First-principles data

[r2SCAN] Sr2Mg5Au3 (Cmc2_1): Fermi-level density of states g(E_F) in the presence of SOC = 0.52 per eV per atom
[r2SCAN+SOC] Rb2PbS2 (P21/c): SOC-induced valence-band spin splitting = 0.00 meV, linear spin-splitting coefficient for holes = 0.00 eV Å, magnitude of the conduction-band spin splitting = 0.00 meV, linear spin-splitting coefficient of the conduction band = 0.00 eV Å
[HSE06] PdP4F12 (I-43m): theoretical E_g = 5.99 eV
[r2SCAN] Co3Ni12Rh (P4/mmm): N(E_F) = 1.03 per eV per atom
[r2SCAN+rVV10] NaLiPuCl5 (C2/c): saturation magnetic polarisation J_s = 0.27 T
[r2SCAN] CaMnFeSi2 (I-4m2): N(E_F) = 0.44 per eV per atom
[r2SCAN] MgMoB4 (P6/mmm): interband imaginary permittivity ε″ at 3 eV = 12, interband imaginary permittivity ε″ at 5 eV = 7.5
[HSE06] RuSbAs (Pmn2_1), (011) surface plane, top layer Sb, then Sb and Ru, from the bulk band edges: surface EA = 4.27 eV
[r2SCAN] NbRu6Al5 (Immm) (remark: metallic, and in good metals electrons carry most of the heat): electron thermal conductivity k_e at 300 K (WF law) = 38 W m⁻¹ K⁻¹, Pugh's ductility index (B/G) = 1.96, compressional wave velocity = 6.76 km s⁻¹, sound velocity v_T (shear mode) = 3.72 km s⁻¹, average acoustic velocity = 4.15 km s⁻¹, T_D = 516 K, minimum lattice thermal conductivity = 1.4 W m⁻¹ K⁻¹
[HSE06+SOC] Ba2TeSe2 (I4/mmm): c-axis Seebeck coefficient α_c (undoped, T = 900 K) = -642 μV K⁻¹
[r2SCAN] Zr6In2H (Fm-3m): unscreened plasma frequency = 2.83 eV, √⟨v_F²⟩ = 3.87 ×10⁵ m/s, product of resistivity and mean free path = 24.5 ×10⁻¹⁶ Ω m²
[r2SCAN+SOC] BiGeTe3 (P-31m), hole carriers (remark: The undoped crystal's own electrons and holes change the coefficient by 10 μV/K or more up to 10¹⁸ per cm³ at 300 K, up to 10¹⁹ at 600 K and up to 10²⁰ at 900 K, and the second set's often at heavier doping and lower temperature too. Those values, of which some even have their sign reversed, hang on the gap, and on giving electrons and holes the same relaxation time. r2SCAN usually makes a gap too narrow. HSE06 gives these bands a gap of 0.08 eV): thermopower S with 1e+18 carriers/cm³ at 900 K = -45 μV K⁻¹, thermopower S with 1e+19 carriers/cm³ at 900 K = 30 μV K⁻¹, thermopower S with 1e+20 carriers/cm³ at 900 K = 215 μV K⁻¹, thermopower S with 1e+21 carriers/cm³ at 900 K = 95 μV K⁻¹